First-principles data

PET-MAD-S 1.6 (machine-learned potential) gives ScCl3 [Pm-3m] a volume of the unit cell (4 atoms) of 123.1 Å³ and a volume per atom of 30.78 Å³.
SevenNet-l3i5 (machine-learned potential) gives In4PAs3 [Cm] a volume of the unit cell of 461.0 Å³ and a number of formula units Z of 2.
PET-OMat-S (machine-learned potential) gives TiW4 [C2/m] a volume of the unit cell of 161.0 Å³ and a number of atoms in the cell of 10.
HSE06+D3 predicts that ordered Hg0.5Cd0.5Te [P3221] has a volume of the unit cell of 352.7 Å³ and a number of atoms in the cell of 12.